DFT results

Crystal  Symmetry  Functional  Energy above hull [meV/atom]  Cohesive energy [eV/atom]  Density [g/cm³]
monoclinic NaBeInCl₄  P2₁/m, No. 11  r²SCAN+rVV10  10  3.48  2.88